{"formula": "BeBa2O3", "sg": "Cmce, orthorhombic", "xc": "GGA-PBEsol", "unit cell volume [Å³]": 729.9, "number of formula units Z": 8, "volume per atom [Å³]": 15.21}
{"formula": "AlPt2Sc3", "sg": "Immm, orthorhombic", "xc": "GGA-PBEsol", "unit cell volume [Å³]": 221.8, "number of atoms in the cell": 12}
{"formula": "Zr4SbC2As", "sg": "P-6m2, hexagonal", "xc": "r²SCAN", "unit cell volume (8 atoms) [Å³]": 138.0}
{"formula": "Bi2Sn3Br6", "sg": "R-3m", "xc": "vdW-DF-cx", "cell volume V (hexagonal axes) [Å³]": 1130, "number of atoms in the cell": 33}
{"formula": "V2AsCl", "sg": "R-3m, rhombohedral", "xc": "r²SCAN", "conventional cell volume (hexagonal axes, 12 atoms) [Å³]": 224.5}
{"formula": "Ti3NbN4", "sg": "Cmmm, orthorhombic", "xc": "GFN1-xTB (tight binding)", "volume of the conventional unit cell [Å³]": 136.4, "number of formula units Z": 2}
{"formula": "Mg4SSeTe2", "sg": "P3m1, trigonal", "xc": "GGA-PBE", "conventional cell volume [Å³]": 235.4, "number of atoms in the cell": 8, "volume per atom [Å³]": 29.43}
{"formula": "Ni2Sr", "sg": "Fd-3m, cubic", "xc": "GGA-PBE", "unit cell volume (Z = 8) [Å³]": 411.6}
{"formula": "GaMn3Hf2", "sg": "R-3m, rhombohedral", "xc": "GGA-PBEsol", "unit cell volume (hexagonal axes, Z = 3) [Å³]": 253.0}
{"formula": "Co2RuMgC", "sg": "P4/mmm, tetragonal", "xc": "GGA-PBEsol", "cell volume V [Å³]": 56.62, "number of atoms in the cell": 5}
{"formula": "GaFe2La", "sg": "P63/mmc, hexagonal", "xc": "PET-OMat-S (machine-learned potential)", "unit-cell volume (Z = 2) [Å³]": 154.5}
{"formula": "Mn2Ni3Sb2", "sg": "I-42d", "xc": "r²SCAN", "unit cell volume (28 atoms) [Å³]": 422.8}